r2SCAN+rVV10 gives trigonal La₂H₂ICl₃ (No. 156) an energy above the hull (EAH) of 4 meV atom⁻¹, an E_coh of 4.31 eV/atom, a density of 4.37 g/cc and a formation enthalpy with spin-orbit coupling of -1.997 eV/atom.
DFT (r2SCAN) gives KAg2ZrF8 (P-1) an energy above the hull (EAH) of 83 meV atom⁻¹, an E_coh of 4.30 eV/atom and a density of 4.32 g/cc.